Q: What does vdW-DF give for InGaN2 (P3m1)?
A: The cell volume V (4 atoms) is 58.74 Å³.

Q: What does r2SCAN+U give for B₂CrO₆Sc (R-3, #148)?
A: The unit cell volume (hexagonal axes) is 280.2 Å³ and the number of formula units Z is 3.

Task: estimate the r2SCAN+rVV10 result for Ca2HgSe3 (C2/c).
Answer: unit cell volume 603.6 Å³ and number of atoms in the cell 24

Q: What does r2SCAN+rVV10 give for NiS₅Ta₂ (Cmcm, #63)?
A: The cell volume (Z = 4) is 630.4 Å³.

Q: What does DFT (r2SCAN) give for P₂PtSr (Cmcm, #63)?
A: The unit cell volume (Z = 4) is 333.0 Å³.

Q: What does LAK give for Cs₃NbO₄ (Imm2, #44)?
A: The unit cell volume (16 atoms) is 418.2 Å³.

Task: estimate the vdW-DF2 result for Pt₅Zn₃ (Cmmm, #65).
Answer: cell volume V (Z = 2) 263.8 Å³

Task: estimate the PBE+U result for Mn₂O₅Sr₂ (Pbam, #55).
Answer: unit cell volume (18 atoms) 238.7 Å³

Task: estimate the PET-OMAD-S (machine-learned potential) result for Zr3Pt2RhZn3 (P-62m).
Answer: volume of the unit cell (Z = 1) 150.0 Å³

Q: What does HSE12s give for Cu₂SnTe₃ (Imm2, #44)?
A: The conventional cell volume is 350.4 Å³ and the number of atoms in the cell is 12.

Task: estimate the DFT (PBEsol) result for Ca2IrH5 (I4mm).
Answer: volume of the unit cell 183.2 Å³ and number of atoms in the cell 16

Q: What does DFT (PBEsol) give for BaGa2O4 (I-4)?
A: The volume of the conventional unit cell (14 atoms) is 227.6 Å³.